Q: What does SevenNet-0 (machine-learned potential) give for Mg5S4Te in I-4m2?
A: The frequency of the lowest Γ-point optical mode (negative values denote imaginary frequencies) is 47.25 cm-1.

Q: What does PBEsol on HSE06 bands+SOC give for SrMgSe$_{2}$ in R$\bar{3}$m, rhombohedral?
A: The 300 K electron mobility averaged over x, y and z is 76.14 cm² V⁻¹ s⁻¹, the μ$_{n}$ (⊥ c, T = 300 K) is 75.48 cm² V⁻¹ s⁻¹, the μ$_{e}$ along c at room temperature is 77.44 cm² V⁻¹ s⁻¹, the mean mobility of electrons parallel to the strained plane at room temperature is 75.48 cm² V⁻¹ s⁻¹, the mobility of electrons along the normal to the strained plane at room temperature is 77.45 cm² V⁻¹ s⁻¹ and the directionally averaged hole mobility at room temperature is 39.65 cm² V⁻¹ s⁻¹.

Task: estimate the HSE06+SOC result for n-type conduction in orthorhombic RuTe$_{2}$.
Answer: Seebeck coefficient α for a doping density of 1e+18/cm³ at 600 K -682 uV/K, Seebeck coefficient α for a doping density of 1e+19/cm³ at 600 K -487 uV/K, Seebeck coefficient α for a doping density of 1e+20/cm³ at 600 K -309 uV/K and Seebeck coefficient α for a doping density of 1e+21/cm³ at 600 K -163 uV/K

Task: estimate the LDA result for a (0 0 1)-oriented surface of NiHfAs$_{2}$ in Pnma, orthorhombic (6.5 Å thick).
Answer: density of states within about 0.2 eV of the Fermi energy 0.606 states/eV per atom

Task: estimate the r2SCAN result for Mn$_{2}$CoRu in Imm2, orthorhombic.
Answer: elastic modulus c$_{44}$ 26.5 GPa, elastic modulus c$_{55}$ 124 GPa and elastic modulus c$_{66}$ 143 GPa

Task: estimate the r2SCAN with HSE06's shift result for amorphous Ta-Ti-Nb-Te-O (cation ratio Ta:Ti:Nb:Te = 36:29:28:7) (remark: a learned potential made the glass).
Answer: calculated Tauc-plot optical bandgap 4.168 eV and n(633 nm) 2.155

Task: estimate the optB88-vdW result for a (11$\bar{2}$0)-oriented surface of La$_{2}$Pt$_{3}$NiIn$_{2}$ in P3m1, trigonal (9.1 Å thick).
Answer: density of states within about 0.2 eV of the Fermi energy 0.518 states/eV per atom

Task: estimate the r2SCAN+U result for ZrVO$_{4}$ in P2/c, monoclinic (at 300 kelvin).
Answer: lattice thermal conductivity 8.7 W/m-K, isotopically pure lattice thermal conductivity 8.8 W/m-K, lattice thermal conductivity at a grain size of 100 nm 6.2 W/m-K, lattice thermal diffusivity (D$_{lat}$) 3.0 mm²/s, constant-volume heat capacity 2.92 MJ/(m³ K) and anharmonic phonon line width in % of frequency (heat-capacity-weighted average) 1.8

Task: estimate the r2SCAN+rVV10 result for a (1 0 1)-oriented surface of Rb$_{2}$WS$_{4}$ in Pnma, orthorhombic (terminated by Rb over 2 S and S).
Answer: out-of-plane displacement of outer rubidium atoms (positive away from the slab centre) -0.32 Å

Q: What does r2SCAN give for Ti$_{4}$InC$_{2}$Te in P$\bar{6}$m2, hexagonal?
A: The G-modulus is 99.5 GPa, the modulus of elasticity is 241 GPa, the Poisson's ratio (μ) is 0.21, the density ρ is 6.29 g/cm³, the bulk modulus (K) is 139 GPa and the elastic anisotropy index Aᵁ is 0.01.

Q: What does r2SCAN+rVV10 give for BaBi$_{2}$ in C2/m, monoclinic?
A: The L* is 74, the CIE a* is -1, the yellowness (b*) is 2 and the chroma C* is 2.

Task: estimate the PBEsol result for CsCd$_{2}$BO$_{3}$Cl$_{2}$ in R32, rhombohedral.
Answer: elastic modulus C$_{44}$ 4.28 GPa, highest zone-center phonon frequency of the computed cell 1224 cm-1, polycrystalline Poisson's ratio ν (Hill average) 0.349, speed of sound (longitudinal, polycrystalline) 3.209 km s⁻¹, S-wave velocity of the polycrystalline material 1.546 km s⁻¹ and Debye temperature from elastic wave velocities 173.9 K

Q: What does r2SCAN give for BaAu$_{3}$Ge in P4/nmm, tetragonal (remark: has imaginary modes; without LO-TO splitting)?
A: The highest phonon wavenumber at q = 0 (without LO–TO splitting) is 204 cm-1.

Task: estimate the r2SCAN result for BiTiS2 in R-3m.
Answer: principal component of the electric field gradient at the bismuth site 67.5 ×10²¹ V/m², electric field gradient asymmetry η at the bismuth nucleus 0.00, modulus of the bismuth nuclear quadrupole coupling e²Qq/h 688 MHz, max. NQR freq. (Bi) 115 MHz, principal component of the electric field gradient at the titanium site -2.82 ×10²¹ V/m² and electric field gradient asymmetry η at the titanium nucleus 0.00

Task: estimate the r2SCAN result for Y$_{3}$Ru$_{3}$Al in Cmcm, orthorhombic.
Answer: unscreened Drude plasma energy 2.60 eV, lowest unscreened intraband plasma energy over electric-field directions 2.50 eV, lowest plasmon excitation energy 12.99 eV, plasmonic figure of merit −ε′/ε″ at 633 nm 0.07, solar-weighted absorptance of an optically thick sample 41 % and VLT (10 nm film) 22 %

Q: What does r2SCAN give for Cs3Na2LaF9 in P-3m1?
A: The volume is 19 Å³ per atom.

Task: estimate the r2SCAN result for InGaWO$_{6}$ in P$\bar{3}$1c, trigonal (remark: without LO-TO splitting).
Answer: highest phonon wavenumber at q = 0 (without LO–TO splitting) 816 cm-1

Task: estimate the r2SCAN result for antiperovskite Tb$_{3}$InN (remark: without LO-TO splitting).
Answer: highest phonon wavenumber at q = 0 (without LO–TO splitting) 399 cm-1

Task: estimate the LDA result for a nanosheet of ZrCl in P$\bar{3}$m1, trigonal (2L).
Answer: density of states within about 0.2 eV of the Fermi energy 0.563 states/eV per atom

Task: estimate the r2SCAN+rVV10 result for Cs$_{2}$HgI in Cmcm, orthorhombic.
Answer: density of states at the Fermi level with spin-orbit coupling 0.43 per eV per atom

Task: estimate the r2SCAN+rVV10 result for I4/mcm W2B(211) on I-42d CuAlTe2(110).
Answer: shortest interatomic distance across the interface 2.08 Å and interface dipole (ID) 0.507 eV

Q: What does r2SCAN give for BaSr$_{2}$(PO$_{4}$)$_{2}$ in R$\bar{3}$m, rhombohedral (remark: without LO-TO splitting)?
A: The highest phonon wavenumber at q = 0 (without LO–TO splitting) is 1048 cm-1.

Task: estimate the r2SCAN+rVV10 result for Hg2Ir2O7 in Fd-3m (remark: the magnetic order is undecided).
Answer: net spin moment 0.1 μB per atom

Task: estimate the r2SCAN result for Ni5Sb2 in C2/m.
Answer: Drude plasma frequency 4.24 eV, rms Fermi velocity ⟨v_F²⟩^(1/2) 3.54 ×10⁵ m/s, ρ$_{0λ}$ product 10.2 ×10⁻¹⁶ Ω m², ω$_{p}$,min 3.83 eV, largest principal value of ω$_{p}$ 4.53 eV and resistivity–mean free path product along the best axis 9.38 ×10⁻¹⁶ Ω m²

Q: What does r2SCAN give for Pb replacing In in amorphous InGaZnO$_{4}$ (mean across sites) (remark: the same calculation in HSE06 failed its lab check; a learned potential made the glass)?
A: The transition level ε(+1/0) measured from the VBM is 1.15 eV, the transition level ε(0/-1) measured from the VBM is 0.96 eV and the transition level ε(+1/-1) measured from the VBM is 1.06 eV.

Q: What does r2SCAN+rVV10 give for Y$_{7}$FeI$_{12}$ in R$\bar{3}$, rhombohedral?
A: The elastic modulus c$_{15}$ is -0.5 GPa.

Task: estimate the r2SCAN+rVV10 result for K2YCrSe4 in P2/m.
Answer: minimum chromium–selenium bond distance d$_{min}$ 2.64 Å, minimum yttrium–selenium bond distance d$_{min}$ 2.83 Å and minimum potassium–selenium bond distance d$_{min}$ 3.16 Å

Task: estimate the r2SCAN+rVV10 result for Br2Cs2I2Pd in Pmm2.
Answer: mean Bader charge on cesium atoms 0.83 e, mean Bader charge on palladium atoms 0.30 e, mean Bader charge on iodine atoms -0.41 e and mean Bader charge on bromine atoms -0.57 e

Q: What does r2SCAN+U give for BiCuNiO$_{4}$ in Imma, orthorhombic?
A: The modulus of the copper nuclear quadrupole coupling e²Qq/h is 6.26 MHz, the max. NQR freq. (Cu) is 3.41 MHz, the principal component of the electric field gradient at the nickel site is 2.42 ×10²¹ V/m², the electric field gradient asymmetry η at the nickel nucleus is 0.13, the modulus of the nickel nuclear quadrupole coupling e²Qq/h is 9.46 MHz and the max. NQR freq. (Ni) is 4.74 MHz.

Task: estimate the r2SCAN result for ordered Hg$_{0.25}$Zn$_{0.75}$S in Pmn2$_{1}$, orthorhombic.
Answer: G-modulus 28.8 GPa, modulus of elasticity 76.4 GPa, Poisson's ratio (μ) 0.32, density ρ 5.19 g/cm³, bulk modulus (K) 72.6 GPa and elastic anisotropy index Aᵁ 0.23

Task: estimate the PET-OMAD-S (machine-learned potential) result for Cd2Sn2S3Se in R3m.
Answer: frequency of the lowest Γ-point optical mode (negative values denote imaginary frequencies) 51.48 cm-1

Task: estimate the r2SCAN+U+rVV10 result for Tl$_{2}$VBr$_{4}$F$_{2}$ in I4/mmm, tetragonal.
Answer: E$_{hull}$ 51 meV atom⁻¹, density ρ 5.79 g/cm³ and formation energy per atom including spin-orbit coupling -1.468 eV per atom